Calculated properties

When Hf4Nb2CN5 [P-3m1] is calculated with r2SCAN meta-GGA, the unit-cell volume (12 atoms) is 136.3 Å³. When AlGaZnO₄ [R3m] is calculated with DFT-LDA, the unit-cell volume (hexagonal axes, 21 atoms) is 212.7 Å³. We ran PET-OMat-S (machine-learned potential) on Cu₂CoMnTe₄ [P4̄2m] and found that its volume of the unit cell is 195.3 Å³ and its number of formula units Z is 1. When La6N5 [C2/m] is calculated with r2SCAN+rVV10, the unit cell volume is 442.2 Å³ and the number of formula units Z is 2. We ran r2SCAN meta-GGA on ZnPd₂Mg₂ [Immm] and found that its conventional cell volume (Z = 2) is 170.6 Å³. We ran r2SCAN meta-GGA on Na2Li2PbO4 [C2/m] and found that its volume of the unit cell (54 atoms) is 598.9 Å³. We ran TM on ZrSrP₂O₈ [C2/m] and found that its unit-cell volume is 330.1 Å³ and its number of atoms in the cell is 24. We ran HSE06 hybrid DFT on dolomite-type SrSn(BO3)2 [R-3] and found that its unit cell volume (hexagonal axes) is 357.9 Å³, its number of formula units Z is 3 and its volume per atom is 11.93 Å³. We ran r2SCAN meta-GGA on ScMgAg [P-62m] and found that its volume of the conventional unit cell is 186.7 Å³ and its number of atoms in the cell is 9. When Sn₁₂Ge₁₁TeO₄₈ [P2/m] is calculated with B3LYP, the volume of the conventional unit cell (Z = 1) is 800.6 Å³. When CrYKO₃ [Imm2] is calculated with MACE-MPA-0 (machine-learned potential) (remark: not the ground state), the cell volume (12 atoms) is 173.7 Å³ and the volume per atom is 14.48 Å³. We ran DFT (PBEsol) on Al₃In₂N₅ [R3m] and found that its cell volume (hexagonal axes, 30 atoms) is 372.3 Å³. When V4N3 [I4/mmm] is calculated with HSE06 hybrid DFT, the conventional cell volume (Z = 2) is 127.7 Å³. We ran WC on SnGa₂In [P4/mmm] and found that its unit cell volume (4 atoms) is 88.34 Å³ and its volume per atom is 22.08 Å³. When NbTa₄VC₆ [P3̄m1] is calculated with r2SCAN+D3(BJ)-ATM, the conventional cell volume (Z = 1) is 128.8 Å³. When AgNaKPS₄ [I4̄] is calculated with r2SCAN meta-GGA, the unit cell volume (Z = 2) is 380.3 Å³. We ran DFT (PBE) on Cu₄Ni [C2/m] and found that its unit-cell volume is 116.3 Å³ and its number of formula units Z is 2. We ran DFT (PBE) on SnZrBa₂O₆ [P4/mmm] and found that its volume of the unit cell is 149.2 Å³, its number of atoms in the cell is 10 and its volume per atom is 14.92 Å³. We ran r2SCAN meta-GGA on Y₂LaLi₃Se₆ [C2/m] and found that its unit-cell volume is 581.0 Å³ and its number of formula units Z is 2. We ran r2SCAN+rVV10+SOC on Sc4ZnAuAg6 [I4mm] and found that its cell volume V is 431.8 Å³ and its number of atoms in the cell is 24. We ran r2SCAN meta-GGA on Ti₄C₂O [C2/m] and found that its cell volume (Z = 2) is 158.5 Å³ and its volume per atom is 11.32 Å³. We ran r2SCAN meta-GGA on PbTl₂Pd₉ [I4mm] and found that its cell volume (Z = 2) is 399.4 Å³. We ran DFT (PBEsol) on RbKAgAs [P21/m] and found that its unit cell volume (8 atoms) is 243.4 Å³. We ran r2SCAN meta-GGA on Ta2Rh9Zn [P4/mmm] and found that its unit cell volume (Z = 1) is 170.5 Å³.